DFT results

DFT-PBEsol predicts that Pb4Ge2TeSe5 in C2/m has a volume of the unit cell (24 atoms) of 641.5 Å³.

optB88-vdW predicts that RhCuAl2 in P3m1 has a unit cell volume (Z = 1) of 57.71 Å³ and a volume per atom of 14.43 Å³.

BEEF-vdW predicts that CuGeSb in P213 has a cell volume of 248.6 Å³, a number of formula units Z of 4 and a volume per atom of 20.71 Å³.

PET-OMAD-S+D3(BJ) (machine-learned potential) predicts that Al4GaAs5 in Cm has a volume of the conventional unit cell (20 atoms) of 444.1 Å³ and a volume per atom of 22.21 Å³.

DFT-HSE06 gives SrPd2Sn in C2/m a conventional cell volume (Z = 2) of 192.4 Å³ and a volume per atom of 24.06 Å³.

DFT-r2SCAN predicts that NiPt2Co in P4/mmm has a cell volume V (4 atoms) of 53.26 Å³.

DFT (LDA) gives Ti4GeSi3 in R3 a volume of the conventional unit cell (hexagonal axes, 24 atoms) of 353.2 Å³.

PET-OMat-S (machine-learned potential) gives Cs2ZnSbH in P2_1/m a cell volume V (Z = 2) of 372.6 Å³ and a volume per atom of 37.26 Å³.

DFT-HSE06 predicts that CaGaAl3O7 in C2 has a conventional cell volume of 611.5 Å³ and a number of formula units Z of 4.

DFT-PBEsol gives Hf2ScN in P6_3/mmc a unit cell volume of 137.8 Å³ and a number of formula units Z of 2.

r2SCAN+rVV10 gives Rb3BiSe3 in P2_13 a unit cell volume of 1024 Å³, a number of formula units Z of 4 and a volume per atom of 36.58 Å³.

optB88-vdW gives Mo4Se5Te3 in P3m1 a volume of the unit cell of 280.0 Å³ and a number of formula units Z of 1.

DFT-r2SCAN predicts that AgBiF4 in P4/mmm has a conventional cell volume (Z = 1) of 91.08 Å³.

RPBE predicts that D-type erbium sesquisulfide has a conventional cell volume of 723.9 Å³ and a number of atoms in the cell of 30.

DFT-r2SCAN predicts that TaNbBi2O10 in Pm has a unit cell volume of 210.0 Å³ and a number of atoms in the cell of 14.

DFT-PBE predicts that Cu7Ga in P2/m has a cell volume (Z = 1) of 99.22 Å³.

PW91 predicts that Hf2Ni2PbSi in P-4m2 has a volume of the unit cell of 108.2 Å³ and a number of atoms in the cell of 6.

PET-OMat-S (machine-learned potential) gives 3R-silver chromite (remark: not the ground state) a unit cell volume (hexagonal axes, Z = 3) of 151.2 Å³.

DFT-HSE06 predicts that ZnSbAs in P3m1 has a volume of the conventional unit cell (3 atoms) of 65.52 Å³ and a volume per atom of 21.84 Å³.

DFT-HSE06 gives stannous sulfate in Pnma a conventional cell volume (24 atoms) of 374.9 Å³.

DFT-r2SCAN gives AlTaN2 in P3m1 a unit-cell volume of 169.6 Å³, a number of formula units Z of 4 and a volume per atom of 10.60 Å³.

DFT-r2SCAN gives K2Cu(CO3)(PO4) in P-1 a unit-cell volume of 362.4 Å³ and a number of formula units Z of 2.

DFT-PBEsol predicts that CsMn2P2 in I4/mmm has a unit cell volume (Z = 2) of 203.9 Å³.

r2SCANh predicts that Zn4ZrTi3N8 in P3m1 has a conventional cell volume (16 atoms) of 175.5 Å³.

DFT-r2SCAN predicts that CsSrAsO4 in P2_1/m has a unit-cell volume of 278.7 Å³ and a number of atoms in the cell of 14.

DFT-r2SCAN gives YCuSnS3 in P2_1/m a unit-cell volume of 265.1 Å³ and a number of formula units Z of 2.

PET-OMAD-S (machine-learned potential) predicts that copper tantalum selenide in P-43m has a volume of the unit cell of 175.0 Å³ and a number of formula units Z of 1.

DFT-HSE06 predicts that CuAgCdSiSe2Te2 in Ama2 has a unit-cell volume of 864.3 Å³ and a number of atoms in the cell of 32.

DFT-HSE06 predicts that Cu2Ti3Nb2O12 in C2 has a volume of the unit cell of 950.8 Å³ and a number of formula units Z of 4.

PET-OMat-S (machine-learned potential) predicts that barium trisulfide in P-42_1m has a unit cell volume (8 atoms) of 206.6 Å³.

DFT-r2SCAN gives CrNi2Rh5 in I4/mmm a unit-cell volume of 207.2 Å³ and a number of formula units Z of 2.

LAK gives zircon-type LuPO4 in I41/amd a volume of the conventional unit cell of 279.4 Å³ and a number of atoms in the cell of 24.